Calculated properties

Ca3SiO [Imma]
functional: PET-MAD-S 1.6 (machine-learned potential)
cell volume V: 414.0 Å³
number of atoms in the cell: 20

MnCdTe2 [Cm]
functional: GGA-PBEsol
cell volume V: 253.7 Å³
number of atoms in the cell: 8

FeI3 [R-3]
functional: r2SCAN+rVV10
cell volume V (hexagonal axes, 24 atoms): 837.8 Å³

GeIrF8 [C2/c]
functional: r2SCAN+rVV10
cell volume V: 478.0 Å³
number of formula units Z: 4

WAg [P4/nmm]
functional: MS1
cell volume V (8 atoms): 132.2 Å³

AuBi5Ag18Se18 [P1]
functional: r2SCAN+rVV10
cell volume V (Z = 1): 970.6 Å³
volume per atom: 23.11 Å³

PbTi3O [Cmcm]
functional: r2SCAN meta-GGA
cell volume V: 312.4 Å³
number of atoms in the cell: 20

In3GaSe3S [P3m1]
functional: PBE+D3(BJ)
cell volume V: 219.5 Å³
number of formula units Z: 1

GaIn3As4 [Pmm2]
functional: PET-OMat-S+D3(BJ) (machine-learned potential)
cell volume V: 216.7 Å³
number of atoms in the cell: 8
volume per atom: 27.09 Å³

InRhB2O6 [R-3]
functional: r2SCAN meta-GGA
cell volume V (hexagonal axes): 293.1 Å³
number of formula units Z: 3

Mo3O2S4 [Cm]
functional: r2SCAN meta-GGA
cell volume V (18 atoms): 311.0 Å³
volume per atom: 17.28 Å³

AuNa3Te2 [R-3c]
functional: r2SCAN meta-GGA
cell volume V (hexagonal axes): 1123 Å³
number of atoms in the cell: 36

AgRbSiH6 [P312]
functional: SevenNet-0+D3(BJ) (machine-learned potential)
cell volume V: 111.3 Å³
number of atoms in the cell: 9

Li2MgS2 [Cm]
functional: r2SCAN meta-GGA
cell volume V (30 atoms): 497.1 Å³
volume per atom: 16.57 Å³

GaNiZr4N2 [P-6m2]
functional: r2SCAN meta-GGA
cell volume V (Z = 1): 123.8 Å³
volume per atom: 15.47 Å³

BiRbGeS4 [P21/c]
functional: r2SCAN+rVV10
cell volume V (28 atoms): 753.5 Å³

SnTeS4 [P-1]
functional: PET-OMat-S+D3(BJ) (machine-learned potential)
cell volume V: 140.7 Å³
number of atoms in the cell: 6

Mg5SSe4 [Immm]
functional: PET-OMat-S (machine-learned potential)
cell volume V: 405.6 Å³
number of atoms in the cell: 20
volume per atom: 20.28 Å³

Sc2SbP [P63/mmc]
functional: optB86b-vdW
cell volume V: 172.7 Å³
number of formula units Z: 2

Fe3Cs5O6 [I-42d]
functional: PBE+U
cell volume V: 1349 Å³
number of formula units Z: 4
volume per atom: 24.09 Å³

Al3Cu2NiZr3 [P-62m]
functional: DFT-LDA
cell volume V: 139.6 Å³
number of atoms in the cell: 9

chalcopyrite InLiTe2
functional: r2SCAN meta-GGA
cell volume V: 539.5 Å³
number of atoms in the cell: 16

LaB3O6 [C2/c]
functional: r2SCAN meta-GGA
cell volume V (Z = 4): 422.0 Å³

PrSbO4 [P21/c]
functional: r2SCAN meta-GGA
cell volume V (24 atoms): 345.8 Å³
volume per atom: 14.41 Å³

HgCd3S3Se [R3m]
functional: r2SCAN meta-GGA
cell volume V (hexagonal axes, 24 atoms): 633.1 Å³

Ba2HfPbO6 [P4/mmm]
functional: SevenNet-l3i5 (machine-learned potential)
cell volume V: 156.3 Å³
number of atoms in the cell: 10

Zn2Co3V [P4/mmm]
functional: HSE06 hybrid DFT
cell volume V: 68.68 Å³
number of formula units Z: 1
volume per atom: 11.45 Å³

double perovskite TiMgLa2O6
functional: rVV10
cell volume V: 251.8 Å³
number of formula units Z: 2

LuNiC2 [P4/nmm]
functional: r2SCAN meta-GGA
cell volume V (8 atoms): 86.89 Å³

Nb2MgO6 [C2/m]
functional: HSE06 hybrid DFT
remark: doubtful: the cells may differ in a second way, such as a distortion that only some of them made, so their differences needn't come from the stated change
cell volume V: 222.4 Å³
number of atoms in the cell: 18

InAuS4 [C2/m]
functional: HSEsol+SOC
cell volume V (Z = 2): 243.6 Å³
volume per atom: 20.30 Å³

NbTaMgO6 [P-421m]
functional: PET-OMat-S (machine-learned potential)
cell volume V: 212.9 Å³
number of formula units Z: 2
volume per atom: 11.83 Å³